First-principles data

r2SCAN run on La5Co2Ge (No. 140) finished: unit cell volume (Z = 4) = 847.7 Å³, volume per atom = 26.49 Å³
r2SCAN+U run on Na4NiOF4 (No. 166) finished: conventional cell volume (hexagonal axes) = 689.4 Å³, number of atoms in the cell = 60
rev-vdW-DF2 run on Pb2O (No. 136) finished: conventional cell volume (Z = 2) = 139.2 Å³
r2SCAN run on CoOsO2Cl4 (No. 12) finished: volume of the unit cell (Z = 4) = 799.7 Å³
PBEsol run on WGeSi (No. 12) finished: conventional cell volume = 169.5 Å³, number of atoms in the cell = 12
r2SCAN run on CsGeBiI6 (P312) finished: unit cell volume (9 atoms) = 463.7 Å³
LDA run on Ca6SiCO2 (No. 225) finished: unit cell volume = 739.3 Å³, number of atoms in the cell = 40, volume per atom = 18.48 Å³
r2SCAN+U run on Li2NiNpO6 (P1) finished: volume of the unit cell = 104.8 Å³, number of atoms in the cell = 10